crystal & space group & theory & remark & highest Γ-point phonon frequency [1/cm] \\
\hline
Ba$_2$LuInSe$_5$ & Cmc2$_1$, #36 & r²SCAN+rVV10 & without LO-TO splitting & 251 \\
AgIr(SO$_4$)$_2$ & C2/m, #12 & r²SCAN & has imaginary modes; without LO-TO splitting & 1283 \\